DFT results

formula  space group  theory  remark  result
amorphous Si-S-Te (40 at.% S and 14 at.% Te, balance Si)  -  r²SCAN+rVV10  a learned potential made the glass  lattice vibrational entropy at 300 K 3.32 k_B per atom; ZPVE 50.7 meV/atom
ZrPdAu4  C2/m, #12  DFT (r2SCAN)  -  ΔE_hull 48 meV/atom; cohesive energy E_c 4.32 eV/atom; N(E_F) 0.30 per eV per atom; band value of the electronic specific heat coefficient 4.32 mJ/(mol K²); density ρ 15.64 g/cm^3; formation energy E_f calculated with spin–orbit coupling (SOC) -0.429 eV/atom
Nd3MnBi5  P6_3/mcm, #193  r²SCAN+rVV10  -  ΔE_hull 76 meV/atom; N(E_F) 0.37 per eV per atom; band value of the electronic specific heat coefficient 7.83 mJ/(mol K²); density ρ 9.86 g/cm^3; net moment of the non-4f electrons 3.87 μB per formula unit; formation energy E_f calculated with spin–orbit coupling (SOC) -0.753 eV/atom
Sc2IrPd3Si4  P-4m2, #115  DFT (r2SCAN)  -  ΔE_hull 75 meV/atom; cohesive energy E_c 5.45 eV/atom; N(E_F) 0.38 per eV per atom; band value of the electronic specific heat coefficient 9.0 mJ/(mol K²); density ρ 7.44 g/cm^3; formation energy E_f calculated with spin–orbit coupling (SOC) -0.830 eV/atom
amorphous Co-B-Si (11 at.% B and 10 at.% Si, balance Co)  -  DFT (r2SCAN)  a learned potential made the glass  lattice vibrational entropy at 300 K 3.10 k_B per atom; ZPVE 45.8 meV/atom
Zr6MnAl2  P-62m  DFT (r2SCAN)  -  ΔE_hull 60 meV/atom; cohesive energy E_c 5.19 eV/atom; N(E_F) 0.88 per eV per atom; band value of the electronic specific heat coefficient 18.54 mJ/(mol K²); density ρ 5.85 g/cm^3
CuAgAu6  P4/mmm  DFT (r2SCAN)  -  ΔE_hull 9 meV/atom; cohesive energy E_c 3.45 eV/atom; N(E_F) 0.28 per eV per atom; band value of the electronic specific heat coefficient 5.28 mJ/(mol K²); density ρ 16.75 g/cm^3; formation energy E_f calculated with spin–orbit coupling (SOC) -0.043 eV/atom
Y2Pt4AuSi3  P-4m2  DFT (r2SCAN)  -  ΔE_hull 102 meV/atom; cohesive energy E_c 5.84 eV/atom; N(E_F) 0.59 per eV per atom; band value of the electronic specific heat coefficient 14.0 mJ/(mol K²); density ρ 11.52 g/cm^3; formation energy E_f calculated with spin–orbit coupling (SOC) -0.990 eV/atom